DFT results

formula & symmetry & method & volume-specific absorption cross-section σ_abs/V of a small sphere in H₂O (400–700 nm) [μm²/μm³] & volume-specific absorption cross-section σ_abs/V of a small sphere in H₂O (700–1350 nm) [μm²/μm³] \\
\hline
Sr3Au3Zn8 & Immm & DFT-r2SCAN & 20 & 4.2 \\
orthorhombic intermetallic Pd2Pt5Ga & Pbam & DFT-r2SCAN & 14 & 2.8 \\
monoclinic intermetallic SrY2Ni4Ga2 & C2/m & DFT-r2SCAN & 20 & 5.9 \\
Mg5Au & Cmmm & DFT-r2SCAN & 6.9 & 2.4 \\
tetragonal La2Pd5Si (lanthanum palladium silicide) & I4mm & DFT-r2SCAN & 19 & 5.2 \\
Nb2Se3 & P3m1 & r²SCAN+rVV10 & 9.6 & 7.0 \\
orthorhombic intermetallic Ca2RhPdZn & Imm2 & DFT-r2SCAN & 21 & 7.8 \\
tetragonal intermetallic BaMgInSn2 & I-4m2 & DFT-r2SCAN & 12 & 5.3 \\
orthorhombic SrZnSb2 (strontium zinc antimonide) & Pnma & r²SCAN+rVV10 & 9.2 & 3.9 \\
tetragonal intermetallic Sr2InBi4 & I4/mmm & r²SCAN+rVV10 & 20 & 2.9 \\
tetragonal intermetallic Mg2Ir2PdZn5 & P4/mbm & DFT-r2SCAN & 22 & 5.5 \\
orthorhombic Cu4GaGe (copper gallium germanide) & Imma & DFT-r2SCAN & 14 & 2.8 \\
tetragonal intermetallic HfNbSn & I4mm & DFT-r2SCAN & 11 & 3.7 \\
hexagonal TaFeB4 (tantalum iron boride) & P6/mmm & DFT-r2SCAN & 11 & 4.4 \\
monoclinic La4SiAsS2 & P2/m & r²SCAN+rVV10 & 13 & 8.9 \\
hexagonal intermetallic Mg2Zr2GaAl & P-6m2 & DFT-r2SCAN & 13 & 4.9 \\